First-principles data

## Br12Cs4Sn3 (P4/m), no spin
r2SCAN+rVV10 results
crystal density: 4.44 g/cm3
cohesion energy: 3.02 eV per atom
N(EF): 0.206 per eV per atom

## Li8GdAg (C2/m)
r2SCAN meta-GGA results
crystal density: 2.50 g/cm3
decomposition energy ΔEd (compound minus competing phases): 34 meV atom⁻¹
cohesion energy: 1.97 eV per atom
N(EF): 0.44 per eV per atom

## Ni4UO5 (I4/m)
r2SCAN+U results
crystal density: 8.41 g/cm3
decomposition energy ΔEd (compound minus competing phases): 460 meV atom⁻¹
N(EF): 0.45 per eV per atom

## sarcopside-type nickel orthophosphate
r2SCAN+rVV10 results
crystal density: 4.48 g/cm3
decomposition energy ΔEd (compound minus competing phases): -34 meV atom⁻¹
cohesion energy: 5.36 eV per atom